Simulation summary

Task: estimate the DFT (r2SCAN) result for cubic Mn3GaN [Pm-3m].
Answer: volume of the unit cell 63.70 Å³ and number of formula units Z 1

Task: estimate the DFT (PBEsol) result for BaTe3 [P-421m].
Answer: volume of the unit cell 263.7 Å³ and number of atoms in the cell 8

Q: What does PET-MAD-S 1.6+D3(BJ) (machine-learned potential) give for tetragonal SrGa2S4 [I422]?
A: The volume of the unit cell (Z = 2) is 324.2 Å³.

Q: What does vdW-DF3-opt2 give for orthorhombic LaCoAl4 [Cmcm]?
A: The volume of the unit cell is 440.0 Å³ and the number of formula units Z is 4.